DFT results

At the r2SCAN+U level, MnGeF$_6$ [R$\bar{3}$, No. 148] shows a maximum integrated spin magnetization within an atomic sphere of 4.29 Bohr magnetons.